Simulation summary

## B3SnTa4 (P63/mmc)
DFT-r2SCAN results
E above hull: 102 meV per atom
crystal binding energy relative to isolated atoms: 7.29 eV atom⁻¹
DOS at the Fermi level: 0.22 per eV per atom
unrenormalised electronic heat capacity coefficient: 4.08 mJ/(mol K²)
mass density: 12.89 g/cm³
formation enthalpy with spin-orbit coupling: -0.588 eV atom⁻¹

## Os2Si2Sm (I4/mmm)
DFT-r2SCAN results
remark: 4f levels left out
E above hull: 0.0 meV per atom
DOS at the Fermi level: 0.49 per eV per atom
unrenormalised electronic heat capacity coefficient: 5.80 mJ/(mol K²)
mass density: 11.43 g/cm³
formation enthalpy with spin-orbit coupling: -0.782 eV atom⁻¹

## ScHf4In5 (P4/mmm)
DFT-r2SCAN results
E above hull: 0.0 meV per atom
crystal binding energy relative to isolated atoms: 4.46 eV atom⁻¹
DOS at the Fermi level: 0.54 per eV per atom
unrenormalised electronic heat capacity coefficient: 12.7 mJ/(mol K²)
mass density: 10.3 g/cm³
formation enthalpy with spin-orbit coupling: -0.319 eV atom⁻¹

## Ca2Cu4InGa3 (P-4m2)
DFT-r2SCAN results
E above hull: 47 meV per atom
crystal binding energy relative to isolated atoms: 3.38 eV atom⁻¹
DOS at the Fermi level: 0.43 per eV per atom
unrenormalised electronic heat capacity coefficient: 10.1 mJ/(mol K²)
mass density: 5.98 g/cm³

## L12-ordered IrMn3
DFT-r2SCAN results
E above hull: 0.0 meV per atom
crystal binding energy relative to isolated atoms: 4.57 eV atom⁻¹
DOS at the Fermi level: 0.37 per eV per atom
unrenormalised electronic heat capacity coefficient: 3.52 mJ/(mol K²)
mass density: 10.66 g/cm³
formation enthalpy with spin-orbit coupling: -0.359 eV atom⁻¹
experiment: density = 11070 kg/m³, or 11.07 g/cm³ (L12 (AuCu3 type))

## Li4Tl3Sn (I4/mmm)
DFT-r2SCAN results
E above hull: 15 meV per atom
crystal binding energy relative to isolated atoms: 2.25 eV atom⁻¹
DOS at the Fermi level: 0.26 per eV per atom
unrenormalised electronic heat capacity coefficient: 4.88 mJ/(mol K²)
mass density: 7.63 g/cm³
formation enthalpy with spin-orbit coupling: -0.298 eV atom⁻¹

## GaIn4S6 (Cc)
r2SCAN+rVV10 results
E above hull: 108 meV per atom
crystal binding energy relative to isolated atoms: 3.56 eV atom⁻¹
DOS at the Fermi level: 0.14 per eV per atom
unrenormalised electronic heat capacity coefficient: 3.6 mJ/(mol K²)
mass density: 4.30 g/cm³

## Y2PtSi3 (Imm2)
DFT-r2SCAN results
E above hull: 63 meV per atom
crystal binding energy relative to isolated atoms: 5.68 eV atom⁻¹
DOS at the Fermi level: 0.40 per eV per atom
unrenormalised electronic heat capacity coefficient: 5.64 mJ/(mol K²)
mass density: 6.50 g/cm³
formation enthalpy with spin-orbit coupling: -1.022 eV atom⁻¹

## Ni2Pt (P-1)
DFT-r2SCAN results
E above hull: 27 meV per atom
crystal binding energy relative to isolated atoms: 5.07 eV atom⁻¹
DOS at the Fermi level: 1.16 per eV per atom
unrenormalised electronic heat capacity coefficient: 8.22 mJ/(mol K²)
mass density: 14.04 g/cm³
formation enthalpy with spin-orbit coupling: -0.074 eV atom⁻¹

## Ge3N2Th4 (C2/m)
DFT-r2SCAN results
E above hull: 41 meV per atom
crystal binding energy relative to isolated atoms: 6.24 eV atom⁻¹
DOS at the Fermi level: 0.12 per eV per atom
unrenormalised electronic heat capacity coefficient: 2.52 mJ/(mol K²)
mass density: 8.99 g/cm³
formation enthalpy with spin-orbit coupling: -1.248 eV atom⁻¹

## Pd3RhSn4Sr2 (P-4m2)
DFT-r2SCAN results
E above hull: 8 meV per atom
crystal binding energy relative to isolated atoms: 4.16 eV atom⁻¹
DOS at the Fermi level: 0.56 per eV per atom
unrenormalised electronic heat capacity coefficient: 13.1 mJ/(mol K²)
mass density: 7.76 g/cm³
formation enthalpy with spin-orbit coupling: -0.718 eV atom⁻¹

## Ga2HfPd (Pnma)
DFT-r2SCAN results
E above hull: 0.0 meV per atom
crystal binding energy relative to isolated atoms: 4.68 eV atom⁻¹
DOS at the Fermi level: 0.15 per eV per atom
unrenormalised electronic heat capacity coefficient: 1.40 mJ/(mol K²)
mass density: 10.76 g/cm³
formation enthalpy with spin-orbit coupling: -0.643 eV atom⁻¹

## Sc6As5S (C2/m)
DFT-r2SCAN results
E above hull: 0.0 meV per atom
crystal binding energy relative to isolated atoms: 5.16 eV atom⁻¹
DOS at the Fermi level: 0.18 per eV per atom
unrenormalised electronic heat capacity coefficient: 5.2 mJ/(mol K²)
mass density: 4.67 g/cm³

## Au2IrLa3 (C2/m)
DFT-r2SCAN results
E above hull: 33 meV per atom
crystal binding energy relative to isolated atoms: 5.16 eV atom⁻¹
DOS at the Fermi level: 0.54 per eV per atom
unrenormalised electronic heat capacity coefficient: 7.56 mJ/(mol K²)
mass density: 9.70 g/cm³
formation enthalpy with spin-orbit coupling: -0.850 eV atom⁻¹

## NbTe8Ti4 (C2/m)
r2SCAN+rVV10 results
E above hull: 28 meV per atom
crystal binding energy relative to isolated atoms: 4.35 eV atom⁻¹
DOS at the Fermi level: 0.38 per eV per atom
unrenormalised electronic heat capacity coefficient: 11.6 mJ/(mol K²)
mass density: 6.39 g/cm³
formation enthalpy with spin-orbit coupling: -0.774 eV atom⁻¹

## Mo2PdRh (P4/mmm)
DFT-r2SCAN results
E above hull: 61 meV per atom
crystal binding energy relative to isolated atoms: 5.27 eV atom⁻¹
DOS at the Fermi level: 0.74 per eV per atom
unrenormalised electronic heat capacity coefficient: 6.96 mJ/(mol K²)
mass density: 11.3 g/cm³